DFT results

Calculations on Zr4Ti2Ga3C3 [C2/c] with r2SCAN yield a plasma frequency of 3.57 eV, a rms Fermi velocity of 4.27 ×10⁵ m/s, a resistivity times mean free path of 17.9 ×10⁻¹⁶ Ω m², a lowest plasma frequency of 1.77 eV, a highest plasma frequency of 4.20 eV and a resistivity times mean free path along best axis of 13.3 ×10⁻¹⁶ Ω m².